DFT results

1. Ni3Sb in I4/mmm: DFT (PBEsol) (remark: without LO-TO splitting) highest zone-center phonon frequency 256 cm-1
2. Ti3Pt in Pm-3n: DFT (r2SCAN) (remark: without LO-TO splitting) highest zone-center phonon frequency 308 cm-1